Formula & Space group & Theory & Result \\
\hline
CaLaPt2 & Amm2 & r2SCAN meta-GGA & ω$_{p}$ 4.05 eV; Fermi-surface rms average of v$_{F}$ 5.62 ×10⁵ m/s; resistivity–mean free path product (ρλ) 17.8 ×10⁻¹⁶ Ω m²; minimum plasma energy ħω_p 3.67 eV; largest principal value of ω$_{p}$ 4.27 eV; product of resistivity and electron mean free path along the most favourable axis 16.0 ×10⁻¹⁶ Ω m² \\
orthorhombic LaNi$_{2}$Al & #51 & r2SCAN meta-GGA & ω$_{p}$ 3.69 eV; Fermi-surface rms average of v$_{F}$ 4.56 ×10⁵ m/s; resistivity–mean free path product (ρλ) 17.2 ×10⁻¹⁶ Ω m²; minimum plasma energy ħω_p 3.39 eV; largest principal value of ω$_{p}$ 3.89 eV; product of resistivity and electron mean free path along the most favourable axis 15.7 ×10⁻¹⁶ Ω m² \\
ScTiS3 & C2/m & r2SCAN meta-GGA & ω$_{p}$ 1.21 eV; Fermi-surface rms average of v$_{F}$ 1.96 ×10⁵ m/s; resistivity–mean free path product (ρλ) 70.0 ×10⁻¹⁶ Ω m²; minimum plasma energy ħω_p 0.71 eV; largest principal value of ω$_{p}$ 1.40 eV; product of resistivity and electron mean free path along the most favourable axis 52.5 ×10⁻¹⁶ Ω m² \\
orthorhombic Nb$_{6}$Mn$_{5}$Fe & #71 & r2SCAN meta-GGA & ω$_{p}$ 3.38 eV; Fermi-surface rms average of v$_{F}$ 3.85 ×10⁵ m/s; resistivity–mean free path product (ρλ) 20.1 ×10⁻¹⁶ Ω m²; minimum plasma energy ħω_p 3.34 eV; largest principal value of ω$_{p}$ 3.43 eV; product of resistivity and electron mean free path along the most favourable axis 17.7 ×10⁻¹⁶ Ω m² \\
PaFeSi & Cmcm & r2SCAN meta-GGA & ω$_{p}$ 3.49 eV; Fermi-surface rms average of v$_{F}$ 3.49 ×10⁵ m/s; resistivity–mean free path product (ρλ) 14.8 ×10⁻¹⁶ Ω m²; minimum plasma energy ħω_p 3.09 eV; largest principal value of ω$_{p}$ 3.68 eV; product of resistivity and electron mean free path along the most favourable axis 11.9 ×10⁻¹⁶ Ω m² \\
orthorhombic La$_{10}$ZnSi$_{5}$ & #42 & r2SCAN meta-GGA & ω$_{p}$ 1.64 eV; Fermi-surface rms average of v$_{F}$ 1.92 ×10⁵ m/s; resistivity–mean free path product (ρλ) 38.5 ×10⁻¹⁶ Ω m²; minimum plasma energy ħω_p 1.47 eV; largest principal value of ω$_{p}$ 1.77 eV; product of resistivity and electron mean free path along the most favourable axis 32.8 ×10⁻¹⁶ Ω m² \\
Mg3RhPt2In3 & P-62m & r2SCAN meta-GGA & ω$_{p}$ 4.73 eV; Fermi-surface rms average of v$_{F}$ 6.71 ×10⁵ m/s; resistivity–mean free path product (ρλ) 15.7 ×10⁻¹⁶ Ω m²; minimum plasma energy ħω_p 3.99 eV; largest principal value of ω$_{p}$ 5.06 eV; product of resistivity and electron mean free path along the most favourable axis 14.8 ×10⁻¹⁶ Ω m² \\
Mg2RhPt & Fm-3m & r2SCAN meta-GGA & ω$_{p}$ 6.35 eV; Fermi-surface rms average of v$_{F}$ 8.32 ×10⁵ m/s; resistivity–mean free path product (ρλ) 10.8 ×10⁻¹⁶ Ω m² \\
hexagonal YRhGe & #189 & r2SCAN meta-GGA & ω$_{p}$ 4.10 eV; Fermi-surface rms average of v$_{F}$ 6.30 ×10⁵ m/s; resistivity–mean free path product (ρλ) 19.6 ×10⁻¹⁶ Ω m²; minimum plasma energy ħω_p 1.30 eV; largest principal value of ω$_{p}$ 6.86 eV; product of resistivity and electron mean free path along the most favourable axis 7.18 ×10⁻¹⁶ Ω m² \\
monoclinic Ba$_{2}$ZnF$_{7}$ & #15 & r2SCAN meta-GGA & ω$_{p}$ 0.56 eV; Fermi-surface rms average of v$_{F}$ 0.52 ×10⁵ m/s; resistivity–mean free path product (ρλ) 86.7 ×10⁻¹⁶ Ω m²; minimum plasma energy ħω_p 0.38 eV; largest principal value of ω$_{p}$ 0.74 eV; product of resistivity and electron mean free path along the most favourable axis 54.8 ×10⁻¹⁶ Ω m² \\
triclinic Rb$_{8}$Au$_{2}$HgO & #2 & r2SCAN meta-GGA & ω$_{p}$ 1.28 eV; Fermi-surface rms average of v$_{F}$ 2.90 ×10⁵ m/s; resistivity–mean free path product (ρλ) 93.0 ×10⁻¹⁶ Ω m²; minimum plasma energy ħω_p 1.06 eV; largest principal value of ω$_{p}$ 1.48 eV; product of resistivity and electron mean free path along the most favourable axis 72.9 ×10⁻¹⁶ Ω m² \\
rhombohedral Hf$_{2}$Ni$_{2}$Be$_{15}$ & #166 & r2SCAN meta-GGA & ω$_{p}$ 3.65 eV; Fermi-surface rms average of v$_{F}$ 4.25 ×10⁵ m/s; resistivity–mean free path product (ρλ) 17.1 ×10⁻¹⁶ Ω m²; minimum plasma energy ħω_p 3.41 eV; largest principal value of ω$_{p}$ 4.10 eV; product of resistivity and electron mean free path along the most favourable axis 13.7 ×10⁻¹⁶ Ω m² \\